Simulation summary

TbOsGa3 (Pm-3m)
functional: r2SCAN meta-GGA
remark: 4f levels left out
formation energy relative to the convex hull: 8 meV per atom
DOS at the Fermi level: 0.39 per eV per atom
unrenormalized Sommerfeld coefficient γ_0: 4.60 mJ/(mol K²)
crystal density: 10.63 g cm⁻³
spin-orbit-corrected formation energy per atom: -0.555 eV/atom

Ba2Pd6GeSb (C2/m)
functional: r2SCAN meta-GGA
formation energy relative to the convex hull: 33 meV per atom
E_coh per atom: 4.19 eV/atom
DOS at the Fermi level: 0.42 per eV per atom
unrenormalized Sommerfeld coefficient γ_0: 9.9 mJ/(mol K²)
crystal density: 8.00 g cm⁻³
spin-orbit-corrected formation energy per atom: -0.673 eV/atom

Ca2AgZn4Al3 (P-4m2)
functional: r2SCAN meta-GGA
formation energy relative to the convex hull: 69 meV per atom
E_coh per atom: 2.62 eV/atom
DOS at the Fermi level: 0.44 per eV per atom
unrenormalized Sommerfeld coefficient γ_0: 10.3 mJ/(mol K²)
crystal density: 4.51 g cm⁻³

YNiCuAl (R3m)
functional: r2SCAN meta-GGA
formation energy relative to the convex hull: 30 meV per atom
E_coh per atom: 4.53 eV/atom
DOS at the Fermi level: 0.56 per eV per atom
unrenormalized Sommerfeld coefficient γ_0: 5.24 mJ/(mol K²)
crystal density: 5.75 g cm⁻³

Ca2LaAlN (P4/mmm)
functional: r2SCAN meta-GGA
formation energy relative to the convex hull: 19 meV per atom
E_coh per atom: 4.03 eV/atom
DOS at the Fermi level: 0.70 per eV per atom
unrenormalized Sommerfeld coefficient γ_0: 8.20 mJ/(mol K²)
crystal density: 3.53 g cm⁻³

LaNi2Ga2 (I4/mmm)
functional: r2SCAN meta-GGA
formation energy relative to the convex hull: 54 meV per atom
E_coh per atom: 4.30 eV/atom
DOS at the Fermi level: 0.77 per eV per atom
unrenormalized Sommerfeld coefficient γ_0: 9.05 mJ/(mol K²)
crystal density: 7.58 g cm⁻³

diiron arsenide (Fe2As) (F-43m)
functional: r2SCAN meta-GGA
formation energy relative to the convex hull: 125 meV per atom
E_coh per atom: 4.02 eV/atom
DOS at the Fermi level: 0.46 per eV per atom
unrenormalized Sommerfeld coefficient γ_0: 3.24 mJ/(mol K²)
crystal density: 7.23 g cm⁻³

Na2ScPaTe4 (P2/m)
functional: r2SCAN+rVV10
formation energy relative to the convex hull: 23 meV per atom
E_coh per atom: 4.14 eV/atom
DOS at the Fermi level: 0.32 per eV per atom
unrenormalized Sommerfeld coefficient γ_0: 6.00 mJ/(mol K²)
crystal density: 5.75 g cm⁻³
spin-orbit-corrected formation energy per atom: -1.214 eV/atom

Sr5AuP (P21/m)
functional: r2SCAN meta-GGA
formation energy relative to the convex hull: 42 meV per atom
E_coh per atom: 2.93 eV/atom
DOS at the Fermi level: 0.44 per eV per atom
unrenormalized Sommerfeld coefficient γ_0: 7.21 mJ/(mol K²)
crystal density: 3.73 g cm⁻³
spin-orbit-corrected formation energy per atom: -0.673 eV/atom

Hf4Ga2CN (P-3m1)
functional: r2SCAN meta-GGA
formation energy relative to the convex hull: 56 meV per atom
E_coh per atom: 6.47 eV/atom
DOS at the Fermi level: 0.33 per eV per atom
unrenormalized Sommerfeld coefficient γ_0: 6.24 mJ/(mol K²)
crystal density: 11.56 g cm⁻³
spin-orbit-corrected formation energy per atom: -1.031 eV/atom

Y3Au4Si2 (C2/m)
functional: r2SCAN meta-GGA
formation energy relative to the convex hull: 31 meV per atom
E_coh per atom: 4.82 eV/atom
DOS at the Fermi level: 0.28 per eV per atom
unrenormalized Sommerfeld coefficient γ_0: 5.85 mJ/(mol K²)
crystal density: 9.81 g cm⁻³
spin-orbit-corrected formation energy per atom: -0.918 eV/atom

BaPtSb2 (P2/m)
functional: r2SCAN+rVV10
formation energy relative to the convex hull: 43 meV per atom
E_coh per atom: 4.39 eV/atom
DOS at the Fermi level: 0.12 per eV per atom
unrenormalized Sommerfeld coefficient γ_0: 1.16 mJ/(mol K²)
crystal density: 8.25 g cm⁻³
spin-orbit-corrected formation energy per atom: -0.883 eV/atom

Ag3BrCl3 (P2_1/m)
functional: r2SCAN+rVV10
formation energy relative to the convex hull: 12 meV per atom
E_coh per atom: 2.72 eV/atom
DOS at the Fermi level: 0.57 per eV per atom
unrenormalized Sommerfeld coefficient γ_0: 9.38 mJ/(mol K²)
crystal density: 5.33 g cm⁻³

Fe3Ni (P2/m)
functional: r2SCAN meta-GGA
formation energy relative to the convex hull: 28 meV per atom
E_coh per atom: 4.70 eV/atom
DOS at the Fermi level: 0.59 per eV per atom
unrenormalized Sommerfeld coefficient γ_0: 5.56 mJ/(mol K²)
crystal density: 8.16 g cm⁻³

Cu2MnInS4 (I-42m)
functional: r2SCAN meta-GGA
formation energy relative to the convex hull: 7 meV per atom
E_coh per atom: 3.83 eV/atom
DOS at the Fermi level: 0.40 per eV per atom
unrenormalized Sommerfeld coefficient γ_0: 7.60 mJ/(mol K²)
crystal density: 4.39 g cm⁻³

Ba3Pd4Ag2 (C2/m)
functional: r2SCAN meta-GGA
formation energy relative to the convex hull: 94 meV per atom
E_coh per atom: 3.57 eV/atom
DOS at the Fermi level: 0.38 per eV per atom
unrenormalized Sommerfeld coefficient γ_0: 8.10 mJ/(mol K²)
crystal density: 7.19 g cm⁻³

Ca2TiNi3As4 (P-4m2)
functional: r2SCAN meta-GGA
formation energy relative to the convex hull: 62 meV per atom
E_coh per atom: 4.24 eV/atom
DOS at the Fermi level: 0.39 per eV per atom
unrenormalized Sommerfeld coefficient γ_0: 9.2 mJ/(mol K²)
crystal density: 5.87 g cm⁻³

W2IrB2 (Immm)
functional: r2SCAN meta-GGA
formation energy relative to the convex hull: 56 meV per atom
E_coh per atom: 7.41 eV/atom
DOS at the Fermi level: 0.36 per eV per atom
unrenormalized Sommerfeld coefficient γ_0: 4.25 mJ/(mol K²)
crystal density: 17.09 g cm⁻³
spin-orbit-corrected formation energy per atom: -0.298 eV/atom

MgZrSn (Pnma)
functional: r2SCAN meta-GGA
formation energy relative to the convex hull: 67 meV per atom
E_coh per atom: 3.93 eV/atom
DOS at the Fermi level: 0.38 per eV per atom
unrenormalized Sommerfeld coefficient γ_0: 2.70 mJ/(mol K²)
crystal density: 5.88 g cm⁻³
spin-orbit-corrected formation energy per atom: -0.377 eV/atom

ScMgIn2 (Cmcm)
functional: r2SCAN meta-GGA
formation energy relative to the convex hull: 59 meV per atom
E_coh per atom: 3.01 eV/atom
DOS at the Fermi level: 0.34 per eV per atom
unrenormalized Sommerfeld coefficient γ_0: 3.20 mJ/(mol K²)
crystal density: 5.63 g cm⁻³

Y2Ni2Sb (P4/mbm)
functional: r2SCAN meta-GGA
formation energy relative to the convex hull: 141 meV per atom
E_coh per atom: 4.66 eV/atom
DOS at the Fermi level: 0.61 per eV per atom
unrenormalized Sommerfeld coefficient γ_0: 7.25 mJ/(mol K²)
crystal density: 6.99 g cm⁻³
spin-orbit-corrected formation energy per atom: -0.640 eV/atom

Ti6ZnSn (P-6m2)
functional: r2SCAN meta-GGA
formation energy relative to the convex hull: 30 meV per atom
E_coh per atom: 4.31 eV/atom
DOS at the Fermi level: 0.44 per eV per atom
unrenormalized Sommerfeld coefficient γ_0: 8.24 mJ/(mol K²)
crystal density: 5.71 g cm⁻³
spin-orbit-corrected formation energy per atom: -0.209 eV/atom

Pd8AlSb2 (C2/m)
functional: r2SCAN meta-GGA
formation energy relative to the convex hull: 41 meV per atom
E_coh per atom: 4.27 eV/atom
DOS at the Fermi level: 0.34 per eV per atom
unrenormalized Sommerfeld coefficient γ_0: 8.9 mJ/(mol K²)
crystal density: 10.4 g cm⁻³
spin-orbit-corrected formation energy per atom: -0.489 eV/atom

Y2RhIr (P4/mmm)
functional: r2SCAN meta-GGA
formation energy relative to the convex hull: 12 meV per atom
E_coh per atom: 6.08 eV/atom
DOS at the Fermi level: 0.44 per eV per atom
unrenormalized Sommerfeld coefficient γ_0: 4.12 mJ/(mol K²)
crystal density: 9.86 g cm⁻³
spin-orbit-corrected formation energy per atom: -0.865 eV/atom